DFT results

- SrPd7Bi2P2 (C2/m): r2SCAN quadrupole coupling size (Bi) 131 MHz, highest NQR line (Bi) 21.8 MHz, field gradient Vzz (P) -2.69 ×10²¹ V/m², field gradient's asymmetry (P) 0.36
- La2Rh4InSn3 (P-4m2): r2SCAN quadrupole coupling size (In) 56.7 MHz, highest NQR line (In) 9.46 MHz
- Cu2CdSiSe2S2 (Fmm2): r2SCAN quadrupole coupling size (S) 16.0 MHz, highest NQR line (S) 8.01 MHz
- LaRu2P2 (I4/mmm): r2SCAN quadrupole coupling size (Ru) 39.4 MHz, highest NQR line (Ru) 11.8 MHz, field gradient Vzz (P) 0.57 ×10²¹ V/m², field gradient's asymmetry (P) 0.00
- LuNbOs2 (P4/mmm): r2SCAN quadrupole coupling size (Nb) 8.89 MHz, highest NQR line (Nb) 1.48 MHz
- Fe2GaO2(BO3) (Pbam): r²SCAN+U quadrupole coupling size (B) 2.57 MHz, highest NQR line (B) 1.28 MHz
- BaMgRhGa2 (P4/mmm): r2SCAN quadrupole coupling size (Ga) 74.8 MHz, highest NQR line (Ga) 38.3 MHz
- Ba2PdAu4Ga3 (P-4m2): r2SCAN quadrupole coupling size (Pd) 28.4 MHz, highest NQR line (Pd) 8.52 MHz
- YCo2NiB (P4/mmm): r2SCAN quadrupole coupling size (B) 0.115 MHz, highest NQR line (B) 0.066 MHz
- HfPdAg (P4/nmm): r2SCAN quadrupole coupling size (Pd) 111 MHz, highest NQR line (Pd) 33.4 MHz, field gradient Vzz (Ag) -5.00 ×10²¹ V/m², field gradient's asymmetry (Ag) 0.00
- Cr4InGeN2 (P-6m2): r2SCAN quadrupole coupling size (Ge) 73.0 MHz, highest NQR line (Ge) 12.2 MHz, field gradient Vzz (N) 0.13 ×10²¹ V/m², field gradient's asymmetry (N) 0.00, quadrupole coupling size (N) 0.064 MHz, highest NQR line (N) 0.048 MHz
- Ce2SbO2 (I4/mmm): r2SCAN quadrupole coupling size (O) 0.278 MHz, highest NQR line (O) 0.080 MHz
- SrRhCuZn (R3m): r2SCAN quadrupole coupling size (Zn) 24.1 MHz, highest NQR line (Zn) 7.23 MHz
- BaPd2BiSb (P21/m): r²SCAN+rVV10 quadrupole coupling size (Bi) 479 MHz, highest NQR line (Bi) 79.8 MHz, field gradient Vzz (Sb) 4.27 ×10²¹ V/m², field gradient's asymmetry (Sb) 0.57, quadrupole coupling size (Sb) 56.1 MHz, highest NQR line (Sb) 15.9 MHz
- CoPt9In2 (P4/mmm): r2SCAN quadrupole coupling size (In) 18.6 MHz, highest NQR line (In) 3.10 MHz
- Cr2Zn2Al7 (C2/m): r2SCAN quadrupole coupling size (Zn) 15.6 MHz, highest NQR line (Zn) 4.56 MHz